First-principles data

Task: estimate the LAK result for AcSr2NaTe2Se2 (space group P2/m, #10).
Answer: unit cell volume (Z = 1) 279.1 Å³

Q: What does PBEsol0 give for MgCd3S4 (space group P-43m)?
A: The unit cell volume (8 atoms) is 192.0 Å³.

Task: estimate the LDA result for YInO2 (space group R-3m, #166).
Answer: conventional cell volume (hexagonal axes, Z = 3) 194.4 Å³

Task: estimate the r2SCAN result for indium antimonide-I.
Answer: cell volume V 281.9 Å³, number of atoms in the cell 8 and volume per atom 35.24 Å³

Task: estimate the r2SCAN result for GaAuSr (space group Pnma, #62).
Answer: unit cell volume (Z = 4) 283.0 Å³

Q: What does r²SCAN-L give for Ga5N2As3 (space group I-4m2, #119)?
A: The unit-cell volume is 352.7 Å³, the number of formula units Z is 2 and the volume per atom is 17.64 Å³.

Task: estimate the PET-MAD-S 1.6 (machine-learned potential) result for germanium carbide (space group Cmmm, #65).
Answer: volume of the conventional unit cell 127.7 Å³ and number of atoms in the cell 8

Task: estimate the MACE-MPA-0 (machine-learned potential) result for FeMnB2 (space group Imm2, #44).
Answer: volume of the conventional unit cell 69.67 Å³ and number of formula units Z 2

Q: What does PET-OMAD-S (machine-learned potential) give for β-SnAg8Se6?
A: The unit-cell volume is 661.1 Å³ and the number of atoms in the cell is 30.

Q: What does r2SCAN give for RbGeH2 (space group C2, #5)?
A: The unit cell volume (16 atoms) is 396.1 Å³.

Task: estimate the PET-MAD (a learned potential that was trained on r²SCAN), at its own relaxed structure and not DFT's result for tungsten hexachloride (space group R-3, #148).
Answer: unit cell volume (hexagonal axes) 568.1 Å³ and number of formula units Z 3

Q: What does r²SCAN+rVV10 give for AsTeS2 (space group P1, #1)?
A: The conventional cell volume (8 atoms) is 232.7 Å³.

Q: What does EAM (force field) give for NiCoFe (space group P3m1, #156)?
A: The volume of the unit cell (3 atoms) is 33.50 Å³ and the volume per atom is 11.17 Å³.

Q: What does PBE give for NbTaCSi (space group P4/mmm)?
A: The cell volume V is 56.88 Å³ and the number of formula units Z is 1.

Task: estimate the PBEsol result for Nb3AlN4 (space group Pm-3m, #221).
Answer: cell volume V 81.84 Å³, number of atoms in the cell 8 and volume per atom 10.23 Å³

Task: estimate the PBE result for InAl2Sb3 (space group P3m1).
Answer: unit-cell volume 191.6 Å³, number of formula units Z 1 and volume per atom 31.94 Å³

Task: estimate the rVV10 result for Al2InB3N6 (space group P-6m2, #187).
Answer: cell volume V 163.6 Å³, number of atoms in the cell 12 and volume per atom 13.64 Å³

Task: estimate the SOGGA11 result for NbMoNiAl (space group F-43m).
Answer: unit cell volume (16 atoms) 240.4 Å³

Task: estimate the LDA result for ZrHfN2 (space group P-6m2, #187).
Answer: unit cell volume 45.41 Å³ and number of atoms in the cell 4

Task: estimate the r2SCAN result for Pb2BaF6 (space group Immm, #71).
Answer: unit cell volume (18 atoms) 325.8 Å³

Task: estimate the r2SCAN result for Pt3LiB (space group P-62m, #189).
Answer: unit-cell volume 206.5 Å³ and number of formula units Z 3

Q: What does r²SCAN+U give for NpTlCsBr6 (space group P-31c, #163)?
A: The cell volume (Z = 2) is 753.8 Å³ and the volume per atom is 41.88 Å³.

Q: What does r²SCAN+U give for Sr2MnFeO6 (space group P-6m2)?
A: The cell volume is 238.6 Å³, the number of atoms in the cell is 20 and the volume per atom is 11.93 Å³.

Task: estimate the PBE result for InZn2Co9 (space group I4mm, #107).
Answer: cell volume V 289.9 Å³ and number of formula units Z 2